According to r2SCAN, MgLu2GeO6 (space group R3) (on the lattice of MgIn2GeO6) has a lowest optical phonon frequency at Γ (imaginary shown as negative) of 129.5 cm-1, a mean clamped-ion dielectric constant of 3.819, a direction-averaged n(0) of 1.954 and a linear birefringence (e-ray index minus o-ray index) of -0.029.
According to PBEsol, Fr2WOCl5 (space group I4mm) has a lowest optical phonon frequency at Γ (imaginary shown as negative) of 22.78 cm-1.
At the MACE-MPA-0+D3(BJ) (machine-learned potential) level, Bi4Te3 (space group R-3m) shows a lowest optical phonon frequency at Γ (imaginary shown as negative) of 16.04 cm-1.
At the WC level, Mg3Y (space group Pm-3m) shows a lowest optical phonon frequency at Γ (imaginary shown as negative) of 166.4 cm-1.